monoclinic CoNiF₆ [C2/m]; r2SCAN+U; volume 11.9 Å³ per atom
Zr2FeH2 [I4/mmm]; r2SCAN meta-GGA; volume 12.3 Å³ per atom
hexagonal SnNi₂Te₂ [P6₃/mmc]; r2SCAN meta-GGA; volume 21.2 Å³ per atom
tetragonal VHf₂N₃ [I4/mmm]; DFT (PBEsol); volume 10.6 Å³ per atom